Q: What does r2SCAN+rVV10 give for rhombohedral Ba3YScS6 [R-3c]?
A: The elastic shear modulus is 34.0 GPa, the E is 84.9 GPa, the Poisson's ratio σ is 0.25, the ρ_calc is 4.23 g/cm³, the inverse volume compressibility is 55.7 GPa and the Ranganathan–Ostoja-Starzewski anisotropy index is 0.19.

Q: What does r²SCAN give for monoclinic ordered Mg0.5Zn0.5S [Cm] (T = 300 K)?
A: The cubic anharmonic force as a percentage of the harmonic force at classical thermal displacements is 21, the four-phonon share of heat-carrying phonon scattering in per cent is 8 and the coherence contribution to lattice thermal conductivity in percent is 1.

Q: What does r²SCAN give for tetragonal BaSrAg2Se2F2 [P4mm]?
A: The elastic constant C11 is 103 GPa, the elastic constant C12 is 31.0 GPa, the elastic constant C13 is 42.9 GPa, the elastic constant C33 is 66.8 GPa, the elastic constant C44 is 30.0 GPa and the elastic constant C66 is 22.6 GPa.

Q: What does r²SCAN give for tetragonal MgIn4Sn5 [P4/mmm]?
A: The bulk modulus B is 47 GPa.

Q: What does r²SCAN give for monoclinic Hf2TiCrC4 [C2/m]?
A: The near-Fermi-level density of states (DOS, window half-width ≈ 0.2 eV) is 0.261 states/eV per atom, the spin polarization near the Fermi level is 53.36 %, the Voigt–Reuss–Hill shear modulus is 172.3 GPa, the Hill-averaged Young's modulus is 417.4 GPa, the max. atomic spin moment ms is 2.013 Bohr magnetons and the isotropic Poisson ratio (VRH) is 0.211.

Task: estimate the r²SCAN result for GaTaO2 [P-6m2].
Answer: ρ_calc 9.57 g/cm³, E_hull (compound itself excluded from the hull) 198 meV/atom, atomization energy per atom 6.13 eV atom⁻¹ and total DOS at the Fermi energy 0.20 per eV per atom

Task: estimate the rVV10 result for monoclinic InAlTe3 [P2_1/m] (+2.4% [010]/[001] shear strain) (remark: without LO-TO splitting).
Answer: ω_max(Γ) 370 cm^-1

Task: estimate the r2SCAN+rVV10 result for triclinic RbTiSe2S [P-1].
Answer: formation energy relative to the convex hull 14 meV/atom, atomization energy per atom 4.19 eV atom⁻¹ and ρ_calc 3.91 g/cm³

Q: What does r²SCAN give for rhombohedral TlHF2 [R-3m] (uniaxially strained by -0.5% along [0001])?
A: The wavenumber of the lowest-lying optical phonon at the Brillouin zone centre (negative if imaginary) is 55.58 cm^-1, the mean electronic dielectric constant ε∞ is 2.374, the direction-averaged n(0) is 1.541 and the double refraction (ne − no) is -0.021.

Q: What does DD-RSH-CAM give for C_i in ZB GaAs?
A: The zero-phonon line energy E_ZPL for capture of an electron by the defect with charge +1 is 0.94 eV, the lattice reorganization energy λ (e⁻ capture, initial q = +1) is 1.17 eV, the average phonon energy for electron capture in charge state +1 is 10 meV, the lower bound on the electron–phonon coupling strength (Huang–Rhys S) for electron capture at defect charge +1 is 121.6 and the classical barrier for nonradiative electron capture in the +1 charge state is 0.01 eV.

Task: estimate the r²SCAN result for Sc2HfRh [P4/mmm].
Answer: binding energy per atom relative to free atoms (SOC included) 5.28 eV atom⁻¹

Q: What does rev-vdW-DF2 give for the rhombohedral K3LaBr6(11-20) surface [R-3] (4.1 Å thin film) (remark: doubtful: it includes the strain energy of another functional's geometry)?
A: The surface energy γ is 0.3 J m⁻².

Task: estimate the r²SCAN result for trigonal CaLaO2 [P-3m1].
Answer: ρ_calc 5.66 g/cm³, E_hull (compound itself excluded from the hull) 38 meV/atom, atomization energy per atom 6.03 eV atom⁻¹ and total DOS at the Fermi energy 0.24 per eV per atom

Q: What does r2SCAN with HSE06's shift give for B–C–N glass (54 at.% B, 33 at.% C and 13 at.% N, density 2.160 g/cm³) (remark: a learned potential made the glass; this method failed a lab check: refractive index)?
A: The index of refraction at 633 nm is 2.873.

Q: What does r²SCAN give for orthorhombic Zr2Ir2Ga [Immm]?
A: The DOS(EF) is 0.72 per eV per atom.

Task: estimate the r²SCAN result for cubic ordered Zn2Ga0.5Al0.5 [F-43m].
Answer: Im ε_inter at ħω = 0.5 eV 311, Im ε_inter at ħω = 0.75 eV 150, Im ε_inter at ħω = 1 eV 104, Im ε_inter at ħω = 1.25 eV 49, Im ε_inter at ħω = 1.5 eV 33 and Im ε_inter at ħω = 2 eV 14

Task: estimate the r2SCAN+rVV10 result for monoclinic KSeCN [P2_1/c].
Answer: energy separation between the two highest valence bands 0.00 eV

Task: estimate the GGA-PBEsol result for KCuZrSe3 [Cmcm].
Answer: ΔHf -1.1 eV atom⁻¹

Task: estimate the r²SCAN result for cubic MgNi [Fd-3m].
Answer: avg. Bader charge (Mg) 1.42 e and avg. Bader charge (Ni) -1.42 e

Q: What does r²SCAN give for tetragonal EuPt2Si2 [P4/nmm]?
A: The electric field gradient Vzz at Eu is 5.29 ×10²¹ V/m², the EFG asymmetry parameter η at the Eu site is 0.05, the magnitude of the Eu quadrupole coupling constant is 116 MHz and the highest ν_NQR(Eu) is 34.6 MHz.

Task: estimate the r²SCAN result for cubic Sc4Rh7Sn6 [Im-3m].
Answer: avg. Bader charge (Sc) 1.63 e, avg. Bader charge (Rh) -0.97 e and avg. Bader charge (Sn) 0.05 e

Q: What does r²SCAN give for Dy3NiAlS7 [P63]?
A: The max. phonon frequency is 500 cm^-1, the zone-center wavenumber νLO of the highest longitudinal mode is 499 cm^-1, the mean phonon frequency is 211 cm^-1, the Debye characteristic temperature from the first moment of the phonon spectrum is 404 K, the maximum phonon gap is 71 cm^-1 and the phonon zero-point energy EZP is 39.2 meV/atom.

Task: estimate the optB88-vdW result for KS [P63/mmc] (started as wurtzite).
Answer: near-Fermi-level density of states (DOS, window half-width ≈ 0.2 eV) 3.343 states/eV per atom, Fermi-surface average of vF 0.703 10⁵ m/s and energy relative to the P-62m phase 701.0 meV/atom

Task: estimate the r²SCAN result for rhombohedral La6CoPdPt2 [R3].
Answer: ρλ product along the least favorable axis 39.2 ×10⁻¹⁶ Ω m²

Q: What does r2SCAN with HSE06 band edges give for Si_Al in tetragonal CuZn2AlSe4 [I-42m] (remark: further charges may be stable)?
A: The zero-phonon line for hole capture in charge state -1 is 2.00 eV, the Franck–Condon relaxation energy on hole trapping by the -1 charge state is 0.93 eV, the vertical emission energy for radiative hole capture by the -1 state is 1.07 eV and the FWHM at 300 K of the luminescence from hole capture by a centre of charge -1 is 0.52 eV.

Task: estimate the r2SCAN+rVV10 result for monoclinic C14H13AgClN5O4 [P2_1/m].
Answer: me* (DOS) 4.6 m₀, NC (300 K) 2.5e+20 cm⁻³, splitting between the lowest and second-lowest conduction bands 0.00 eV, effective mass of holes 3.1 m₀, hole DOS effective mass 7.2 m₀ and valence-band effective DOS at 300 K 4.8e+20 cm⁻³

Q: What does MACE-MPA-0 (machine-learned potential) give for tetragonal Ba2MgCd4Al3 [P-4m2]?
A: The volume is 27 Å³ per atom.

Task: estimate the r2SCAN+U result for monoclinic BiCrAsO6 [C2].
Answer: hole effective mass along a direction 19° from [101] 0.76 m₀, hole effective mass along a direction 18° from [10−1] 1.4 m₀ and mh* (∥ b) 2.0 m₀

Q: What does r2SCAN shifted to the HSE06 gap give for rhombohedral BaHf4(PO4)6 [R-3]?
A: The direct-transition absorption onset at α = 1 × 10⁴ cm⁻¹ is 7.12 eV, the calculated absorption onset relative to the band gap is 0.11 eV, the direct-transition absorption onset at α = 10 × 10⁴ cm⁻¹ is 7.33 eV, the α_direct at λ = 589 nm is 0.00 per μm and the ideal solar cell efficiency η (thickness L = 0.5 μm, direct absorption) is 0.0 %.

Task: estimate the r²SCAN result for the orthorhombic Au2GeO3(401) surface [Cmc2_1] (remark: perhaps lowered by a distortion).
Answer: surface energy γ 0.5 J m⁻²

Task: estimate the r²SCAN result for orthorhombic CaLaRh2Al4 [Amm2].
Answer: CIELAB lightness L* 74, CIELAB a* (+ red, − green) 5, CIE b* 1 and chroma C* 5

Task: estimate the HSE06+BSE result for NiAs-type MgS.
Answer: refractive index at 589 nm including excitonic effects 2.504
In the lab, MgS (halite structure, Fm-3m) shows a refractive index of 2.27 (at 589 nm).